{"compound": "NiCuLiF5", "space_group": "C2/c, No. 15", "method": "r2SCAN+U", "unit cell volume [Å³]": 410.6, "number of formula units Z": 4}
{"compound": "ZrSc2N2S2", "space_group": "P-6m2, No. 187", "method": "MACE-MPA-0 (machine-learned potential)", "unit-cell volume [Å³]": 118.9, "number of formula units Z": 1}